Calculated properties

Formula; Space group; Case; Functional; Remark; Result
tungsten diselenide/molybdenum disulfide van der Waals heterostructure; -; -; r²SCAN+rVV10 with HSE06 band edges; this method failed a lab check: barrier for holes; hole barrier from the lower sheet into the upper -0.993 eV
PbTiTeO6; P-31c; -; r²SCAN; -; "energy above hull 0.0 meV/atom; cohesive energy 4.91 eV/atom; density 6.27 g/cm³; formation energy with spin-orbit coupling -1.879 eV/atom"
YScZnIn; F-43m; (110) surface, 10.0 Å film; HSE; -; work function 3.86 eV
LaOS; Cmce; C at the O position (C_O), under the most favorable growth conditions for the defect; r²SCAN with HSE06 band edges; further charges may be stable; formation energy with Fermi level in mid gap 6.43 eV
olivine-type NaEuGeO4; -; -; r²SCAN; -; "rms displacement along one axis at 0 K (Na) 0.064 Å; rms displacement along one axis at 0 K (Eu) 0.033 Å; rms displacement along one axis at 0 K (Ge) 0.037 Å; rms displacement along one axis at 0 K (O) 0.059 Å"
CsPO2S; P-1; (001) slab, S termination above Cs; r²SCAN+rVV10; -; theoretical gap at face 4.77 eV
In2Te5(I); -; Te vacancy (V_Te), site at 0.49 0.27 0.74, multiplicity 4, Wyckoff letter a; r²SCAN+rVV10 with HSE06 band edges; further charges may be stable; "zero phonon line (hole capture at charge -1) 0.96 eV; relaxation energy (hole capture at charge -1) 0.33 eV; mean phonon energy (hole capture at charge -1) 9 meV; lower bound on the Huang Rhys factor (hole capture at charge -1) 37.4; classical barrier to nonradiative capture (hole capture at charge -1) 0.30 eV; emission peak if radiative (hole capture at charge -1) 0.63 eV"
intermetallic ZrIrIn; P-62m; -; r²SCAN; -; bulk modulus 161 GPa
Ti3AlC2; P63/mmc; electrons; HSE06 with spin–orbit coupling; -; "Seebeck coefficient at 600 K (doping 1e+18 per cm³) 10 μV/K; Seebeck coefficient at 600 K (doping 1e+19 per cm³) 10 μV/K; Seebeck coefficient at 600 K (doping 1e+20 per cm³) 10 μV/K"
ordered Cd0.5Zn0.5S; P3m1; -; PBEsol on HSE06 bands with spin–orbit coupling; -; "hole mobility at 300 K (in the basal plane) 28.68 cm²/(V s); hole mobility at 300 K (along c) 19.05 cm²/(V s); hole mobility at 300 K (in the strained plane, on average) 28.68 cm²/(V s); hole mobility at 300 K (normal to the strained plane) 19.05 cm²/(V s)"
intermetallic Au2MnIn; Fm-3m; -; r²SCAN; -; states at Fermi level with spin-orbit coupling 0.35 per eV per atom
titanium ruthenium nickel phosphide (Ti2RuNiP2); I-42d; -; GGA-PBEsol; -; hole mass (harmonic mean over directions) 0.665 m_e
PbSBr; C2/m; -; r²SCAN+rVV10; -; volume 29.9 Å³/atom
intermetallic LaMgAg; P-62m; (11-21) slab, Mg termination above Ag; r²SCAN; -; work function 3.48 eV
silver magnesium tin sulfide (Ag2MgSnS4); P-42m; Al at the Sn position (Al_Sn), under the most favorable growth conditions for the defect; r²SCAN with HSE06 band edges; -; "formation energy with Fermi level at valence band top (charge 0) 1.18 eV; formation energy with Fermi level at valence band top (charge -1) 1.26 eV"
non-crystalline Co42Fe27Ta18Ni13; -; -; r²SCAN; "a learned potential made the glass; this method failed its lab check"; vibrational thermal conductivity at 300 K 0.66 W/(m K)
PdPtCu2; P4/mmm; -; r²SCAN; -; "absorption of a small sphere in water (400 to 700 nm) 18 μm²/μm³; absorption of a small sphere in water (700 to 1350 nm) 5.2 μm²/μm³"
non-crystalline Zr74Ir26; -; -; r²SCAN; a learned potential made the glass; "harmonic heat capacity (500 K) 0.209 J/(g K); harmonic heat capacity (600 K) 0.210 J/(g K)"
ordered Mg0.5Cd0.25Zn0.25Te; P-4m2; 1.5 GPa; r²SCAN; -; "lowest optical phonon at the zone centre (negative if imaginary) 32.55 cm⁻¹; mean electronic relative permittivity 6.157; long-wavelength refractive index (mean over directions) 2.481"
ordered Sr0.5Ca0.5SnTe2; P2/m; electrons; HSE06 with spin–orbit coupling; -; "Seebeck coefficient at 900 K (doping 1e+18 per cm³) -578 μV/K; Seebeck coefficient at 900 K (doping 1e+19 per cm³) -385 μV/K; Seebeck coefficient at 900 K (doping 1e+20 per cm³) -221 μV/K; Seebeck coefficient at 900 K (doping 1e+21 per cm³) -109 μV/K"
thallium aluminum oxide (TlAlO2); P63/mmc; -; DFT-LDA; -; density of states within about 0.2 eV of the Fermi level 0.094 states/eV per atom
intermetallic Sc6AgAl5; Cmmm; -; r²SCAN; -; "elastic constant (C44) 85.2 GPa; elastic constant (C55) 88.1 GPa; elastic constant (C66) 10.3 GPa"
bismuth lanthanum aluminum oxide (Bi2LaAlO6); P4/mmm; -; MS0; -; density of states within about 0.2 eV of the Fermi level 0.070 states/eV per atom
α-quartz SiO2; -; pair made of Ge at the Si position and Ge at the Si position (Ge_Si–Ge_Si); r²SCAN; "Ge_Si–Ge_Si(-2) has rearranged away from the named sites; some electrons of Ge_Si–Ge_Si(-2) may be the host's own; the host may rearrange around Ge_Si–Ge_Si(-2)"; binding energy (positive if they attract) (Ge_Si(-1) + Ge_Si(-1) → Ge_Si–Ge_Si(-2)) 0.28 eV
(NH4)2MgF4; P21/c; -; r²SCAN+rVV10; -; formation energy -1.55 eV/atom
ZnInON; Pmc21; (010) slab, InO termination above ZnN, from the bulk band edges; r²SCAN; -; surface ionization energy 5.16 eV
Fr2Zn5(HPO4)6·4H2O; P-1; -; r²SCAN; -; "energy above hull 0.0 meV/atom; density 3.49 g/cm³; formation energy with spin-orbit coupling -1.805 eV/atom"
CdGa2O4 spinel; -; -; r²SCAN; -; "electron density of states mass 0.24 m_e; effective density of conduction states at 300 K 2.9e+18 per cm³; distance to the next conduction band 4.21 eV; hole mass 1.7 m_e; hole density of states mass 13 m_e; effective density of valence states at 300 K 1.2e+21 per cm³"
copper titanium tungsten sulfide (Cu6TiWS8); F-43m; -; r²SCAN+rVV10; -; volume 19.6 Å³/atom
CuFeIBr3; P1; -; r²SCAN+U+rVV10; -; "field gradient Vzz (Cu) -1.04 ×10²¹ V/m²; field gradient's asymmetry (Cu) 0.24; quadrupole coupling size (Cu) 5.55 MHz; highest NQR line (Cu) 2.80 MHz; field gradient Vzz (Fe) 1.32 ×10²¹ V/m²; field gradient's asymmetry (Fe) 0.14"
CaHF; P4222; -; HSE; -; "median energy of the optical transitions 10.63 eV; energy relative to the F-43m order -8.932 meV/atom"
(H3O)LiSO4; Pna21; Na at the Li position (Na_Li), under the most favorable growth conditions for the defect; r²SCAN with HSE06 band edges; -; formation energy with Fermi level in mid gap 0.41 eV